[r2SCAN+U] NpRb2Cs3F9 [P-3m1, #164]: site moments (Np) = 2.57 μB
[r2SCAN] Y5Ni2Al [I4/mcm]: site moments (Al) = 0.04 μB
[r2SCAN] Pt6Ni5Ta [Cmmm, #65]: site moments (Ta) = -0.10 μB
[r2SCAN+U] MoTl2LiF6 [Fm-3m, #225]: site moments (Mo) = 1.76 μB, site moments (F) = 0.03 μB
[r2SCAN] Ba12InSi5 [Immm]: site moments (In) = 0.28 μB
[r2SCAN+U+rVV10] MnSrKCl6 [C2/c, #15]: site moments (Mn) = 3.79 μB
[r2SCAN+rVV10] C10H12CdCl2CuN4O7 [P-1, #2]: site moments (Cu) = 0.67 μB
[r2SCAN+rVV10] Hg3PuS2Cl6 [C2/m]: site moments (Pu) = 3.86 μB
[r2SCAN] BiRh2Y5 [I4/mcm, #140]: site moments (Rh) = 0.04 μB
[r2SCAN+U] PuNiF6 [R-3, #148]: site moments (Ni) = -1.76 μB, site moments (Pu) = 3.49 μB
[r2SCAN] NiScS2 [P3m1]: site moments (Ni) = 0.66 μB
[r2SCAN] PuNp6O12 [R-3, #148]: site moments (Pu) = 4.10 μB
[r2SCAN+rVV10] Am2(C2O4)3·6H2O [P-1]: site moments (Am) = 5.51 μB
[r2SCAN] Al2Ir3Fe [P4/mmm, #123]: site moments (Fe) = 3.41 μB
[r2SCAN] MgNiAu6 [P4/mmm]: site moments (Ni) = 0.28 μB
[r2SCAN] EuTaO4 [C2/c]: site moments (Eu) = 5.95 μB
[r2SCAN] PtPdFe6 [Cmmm, #65]: site moments (Pd) = 0.43 μB, site moments (Pt) = 0.50 μB
[r2SCAN] Ni4Au [I4/m]: site moments (Ni) = 0.78 μB, site moments (Au) = 0.05 μB
[r2SCAN+U+rVV10] FeCs3Cl5 [I4/mcm, #140]: site moments (Fe) = 3.48 μB
[r2SCAN] Cr3CAs [Cmcm, #63]: site moments (C) = -0.14 μB, site moments (As) = -0.05 μB
[r2SCAN] Co9ScLa2 [R-3m, #166]: site moments (La) = -0.30 μB, site moments (Sc) = -0.44 μB
[r2SCAN+U] CeAl2PuO6 [C2]: site moments (Ce) = 0.96 μB, site moments (Pu) = 4.52 μB
[r2SCAN] RbCuMnSe2S [P21/m]: site moments (Cu) = -0.10 μB, site moments (Mn) = 3.40 μB, site moments (S) = -0.08 μB
[r2SCAN+U] PuRb6O6 [R-3, #148]: site moments (Pu) = 2.23 μB, site moments (O) = -0.10 μB